monoclinic ZrO2 [P21/c], F on O's site next to Hf on Zr's site | r²SCAN | ΔE relative to the closest pair (lowest found, q = +1, d = 3.61 Å) 0.01 eV | ΔE relative to the closest pair (lowest found, q = +1, d = 3.75 Å) 0.00 eV | ΔE relative to the closest pair (lowest found, q = +1, d = 3.96 Å) 0.00 eV | ΔE relative to the closest pair (lowest found, q = +1, d = 4.31 Å) 0.00 eV | ΔE relative to the closest pair (lowest found, q = +1, d = 4.57 Å) 0.00 eV | ΔE relative to the closest pair (lowest found, q = +1, d = 4.81 Å) 0.00 eV
4H-silicon carbide [P63mc], Ga_Si-Sc_Si associate | r²SCAN | ΔE relative to the closest pair (lowest found, q = -2, d = 4.36 Å) -0.20 eV
wurtzite gallium(III) nitride [P63mc], C_N-V_N associate | r²SCAN | ΔE relative to the closest pair (lowest found, q = +2, d = 4.5 Å) 0.55 eV
diamond cubic Si [Fd-3m], P on Si's site next to Zn on Si's site | r²SCAN | ΔE relative to the closest pair (lowest found, q = -1, d = 3.85 Å) 0.65 eV | ΔE relative to the closest pair (lowest found, q = -1, d = 4.52 Å) 0.80 eV | ΔE relative to the closest pair (lowest found, q = -1, d = 5.45 Å) 0.86 eV
diamond-cubic Ge [Fd-3m], Ga on Ge's site next to a vacancy of Ge | r²SCAN | ΔE relative to the closest pair (lowest found, q = -1, d = 4.01 Å) 0.35 eV | ΔE relative to the closest pair (lowest found, q = -1, d = 4.71 Å) 0.45 eV | ΔE relative to the closest pair (lowest found, q = -1, d = 5.68 Å) 0.42 eV
w-aluminum nitride, Ti_Al-Y_Al associate | r²SCAN | ΔE relative to the closest pair (lowest found, q = +1, d = 4.37 Å) 0.13 eV
zinc-blende GaAs [F-43m], S on As's site next to a vacancy of Ga | r²SCAN | ΔE relative to the closest pair (lowest found, q = -2, d = 4.7 Å) 0.67 eV